{"formula": "Fr3InSb2", "sg": "Ibam", "xc": "r2SCAN+rVV10", "energy above the convex hull [meV atom⁻¹]": 0.0, "crystallographic density Dx [g cm⁻³]": 5.91, "formation energy with SOC [eV per atom]": -0.556}
{"formula": "CaLaPt2Ga2", "sg": "P-3m1", "xc": "r2SCAN", "second-order elastic constant C11 [GPa]": 150, "second-order elastic constant C12 [GPa]": 106, "second-order elastic constant C13 [GPa]": 60.6, "second-order elastic constant C33 [GPa]": 58.5, "second-order elastic constant C44 [GPa]": 24.6, "second-order elastic constant C14 [GPa]": -5.8}
{"formula": "orthorhombic Ca₂CuCoN₂", "sg": "#47", "xc": "r2SCAN shifted to the HSE06 gap", "n (E ∥ a, λ = 589 nm)": 3.77, "refractive index n along [010] at λ = 589 nm": 2.25, "refractive index along the c axis at 589 nm": 2.78}
{"formula": "tetragonal HfCoIn₅", "sg": "#123", "xc": "r2SCAN", "principal component of the electric field gradient at the hafnium site [×10²¹ V/m²]": -4.10, "quadrupole asymmetry parameter for hafnium": 0.00, "magnitude of CQ(Hf) [MHz]": 334, "highest nuclear quadrupole resonance frequency of hafnium [MHz]": 71.6, "principal component of the electric field gradient at the cobalt site [×10²¹ V/m²]": 0.94, "quadrupole asymmetry parameter for cobalt": 0.00}
{"formula": "LaPd₃(100) [Pm3̄m] on aluminum phosphide (110) [F4̄3m]", "xc": "r2SCAN+rVV10", "shortest film–substrate distance [Å]": 2.29, "interfacial dipole energy [eV]": -0.15}
{"formula": "orthorhombic Zn₅In₄As₄Te₅", "sg": "#44", "xc": "G0W0@r2SCAN (with r2SCAN's spin-orbit coupling added)", "calculated smallest direct gap from G0W0 with spin-orbit coupling [eV]": 1.23, "calculated Eg,dir − Eg (G0W0+SOC) [eV]": 0.00}
{"formula": "Ni4Zn5Ga", "sg": "C2/m", "xc": "r2SCAN", "hyperbolic bandwidth [eV]": 0.00, "⟨ε2^inter⟩ (800–2500 nm)": 38}
{"formula": "Nb3C2As", "sg": "P63/mmc", "xc": "r2SCAN", "unscreened plasma frequency [eV]": 4.61, "Fermi velocity vF (rms) [×10⁵ m/s]": 3.98, "bulk resistivity × electron mean free path [×10⁻¹⁶ Ω m²]": 10.7, "minimum plasma frequency [eV]": 4.41, "max. plasma freq. [eV]": 4.98, "resistivity scaling figure of merit ρλ for the best axis [×10⁻¹⁶ Ω m²]": 10.3}
{"formula": "rhombohedral Y₃Fe₇Al₂", "sg": "#166", "xc": "r2SCAN", "Y 4d orbital occupancy per atom": 2.3, "yttrium 4d band centre (filled states only, Fermi level at zero) [eV]": -1.82, "Fe 3d orbital occupancy per atom": 6.7, "iron 3d band centre (filled states only, Fermi level at zero) [eV]": -2.24, "Al 3p orbital occupancy per atom": 2.5, "aluminum 3p band centre (filled states only, Fermi level at zero) [eV]": -2.93}
{"formula": "tetragonal CaCrCuAs₂", "sg": "#119", "xc": "r2SCAN", "shear modulus [GPa]": 14.5, "modulus of elasticity [GPa]": 40.5, "Poisson's ratio": 0.39, "crystallographic density Dx [g cm⁻³]": 5.31, "K [GPa]": 61.7, "universal anisotropy index (5G_V/GR + KV/KR − 6)": 4.6}
{"formula": "stannite Ag₂CdGeSe₄", "sg": "#121", "case": "Cd_{Ge} center", "xc": "r2SCAN+rVV10 with HSE06 band edges", "no-phonon line energy for electron trapping by the defect in charge state 0 [eV]": 0.47, "relaxation energy for electron capture in charge state 0 [eV]": 0.07, "luminescence peak if a centre of charge 0 captures an electron radiatively [eV]": 0.40, "FWHM at 300 K of the luminescence from electron capture by a centre of charge 0 [eV]": 0.14}
{"formula": "tetragonal Mg₃Pd₂Sn", "sg": "#123", "xc": "r2SCAN", "DOS at EF with SOC [per eV per atom]": 0.34}